Na3Ba2NpS6 (#12) by r²SCAN+rVV10 => conduction-band density-of-states effective mass 5.5 m0, NC (300 K) 3.2e+20 cm^-3, separation between the lowest conduction band and the next one of the same spin 0.05 eV, hole effective mass mp* 10 m0, hole DOS mass mdh 8.9 m0, effective density of states at the valence band edge at 300 K 6.6e+20 cm^-3
C17H13BF2N2O (#2) by r²SCAN+rVV10 => conduction-band density-of-states effective mass 12 m0, NC (300 K) 1e+21 cm^-3, E_CB2 − E_CB1 0.14 eV, hole effective mass mp* 17 m0, hole DOS mass mdh 11 m0, effective density of states at the valence band edge at 300 K 9.1e+20 cm^-3
Zn2PI (I-42d) by r²SCAN+rVV10 => conduction-band density-of-states effective mass 0.19 m0, NC (300 K) 2e+18 cm^-3, E_CB2 − E_CB1 0.04 eV, hole effective mass mp* 0.60 m0, hole DOS mass mdh 1.5 m0, effective density of states at the valence band edge at 300 K 4.7e+19 cm^-3
Hg2Sb3Br (#15) by r²SCAN+rVV10 => conduction-band density-of-states effective mass 0.66 m0, NC (300 K) 1.4e+19 cm^-3, E_CB2 − E_CB1 0.80 eV, hole effective mass mp* 0.32 m0, hole DOS mass mdh 0.48 m0, effective density of states at the valence band edge at 300 K 8.3e+18 cm^-3
ThPuCl6 (R-3) by r²SCAN+rVV10 => conduction-band density-of-states effective mass 7.4 m0, NC (300 K) 5.1e+20 cm^-3, separation between the lowest conduction band and the next one of the same spin 0.00 eV, separation between the spin-up and spin-down conduction band minima 0.14 eV, hole effective mass mp* 12 m0, hole DOS mass mdh 8.7 m0
α-Co2SiO4 by r²SCAN+U => conduction-band density-of-states effective mass 13 m0, NC (300 K) 1.2e+21 cm^-3, separation between the lowest conduction band and the next one of the same spin 0.19 eV, hole effective mass mp* 15 m0, hole DOS mass mdh 11 m0, effective density of states at the valence band edge at 300 K 8.9e+20 cm^-3
CaRhF6 (#148) by DFT (r2SCAN) => conduction-band density-of-states effective mass 4.0 m0, NC (300 K) 2e+20 cm^-3, separation between the lowest conduction band and the next one of the same spin 2.54 eV, separation between the spin-up and spin-down conduction band minima 2.34 eV, hole effective mass mp* 12 m0, hole DOS mass mdh 16 m0
MgIn2Se4 (#111) by r²SCAN+rVV10 => conduction-band density-of-states effective mass 0.17 m0, NC (300 K) 1.8e+18 cm^-3, E_CB2 − E_CB1 0.96 eV, hole effective mass mp* 1.0 m0, hole DOS mass mdh 2.7 m0, effective density of states at the valence band edge at 300 K 1.1e+20 cm^-3
Rb6H2ICl3 (C2/m) by r²SCAN+rVV10 => conduction-band density-of-states effective mass 0.91 m0, NC (300 K) 2.2e+19 cm^-3, E_CB2 − E_CB1 0.42 eV, hole effective mass mp* 13 m0, hole DOS mass mdh 17 m0, effective density of states at the valence band edge at 300 K 1.7e+21 cm^-3
Ba4TiSb4 (#137) by r²SCAN+rVV10 => conduction-band density-of-states effective mass 1.3 m0, NC (300 K) 3.6e+19 cm^-3, E_CB2 − E_CB1 0.10 eV, hole effective mass mp* 0.80 m0, hole DOS mass mdh 1.2 m0, effective density of states at the valence band edge at 300 K 3.4e+19 cm^-3
RbLiHgS2 (#119) by r²SCAN+rVV10 => conduction-band density-of-states effective mass 0.23 m0, NC (300 K) 2.8e+18 cm^-3, E_CB2 − E_CB1 2.46 eV, hole effective mass mp* 0.82 m0, hole DOS mass mdh 1.1 m0, effective density of states at the valence band edge at 300 K 2.9e+19 cm^-3
Cs3La2CeSe6 (C2/m) by r²SCAN+rVV10 => conduction-band density-of-states effective mass 1.3 m0, NC (300 K) 3.8e+19 cm^-3, separation between the lowest conduction band and the next one of the same spin 0.05 eV, separation between the spin-up and spin-down conduction band minima 0.04 eV, hole DOS mass mdh 19 m0, effective density of states at the valence band edge at 300 K 2e+21 cm^-3
NaOCN (#160) by DFT (r2SCAN) => conduction-band density-of-states effective mass 0.66 m0, NC (300 K) 1.3e+19 cm^-3, E_CB2 − E_CB1 3.59 eV, hole effective mass mp* 3.9 m0, hole DOS mass mdh 6.4 m0, effective density of states at the valence band edge at 300 K 4e+20 cm^-3
Na2Co(HPO3)2 (#19) by r²SCAN+U => conduction-band density-of-states effective mass 20 m0, NC (300 K) 2.3e+21 cm^-3, separation between the lowest conduction band and the next one of the same spin 0.00 eV, hole effective mass mp* 17 m0, hole DOS mass mdh 14 m0, effective density of states at the valence band edge at 300 K 1.3e+21 cm^-3
Zn3CoAl8O16 (P-4m2) by r²SCAN+U => conduction-band density-of-states effective mass 0.41 m0, NC (300 K) 6.5e+18 cm^-3, separation between the lowest conduction band and the next one of the same spin 0.17 eV, hole effective mass mp* 48 m0, hole DOS mass mdh 21 m0, effective density of states at the valence band edge at 300 K 2.4e+21 cm^-3
Cs3Hg2F7 (#139) by DFT (r2SCAN) => conduction-band density-of-states effective mass 0.55 m0, NC (300 K) 1e+19 cm^-3, E_CB2 − E_CB1 1.21 eV, hole effective mass mp* 1.5 m0, hole DOS mass mdh 5.0 m0, effective density of states at the valence band edge at 300 K 2.8e+20 cm^-3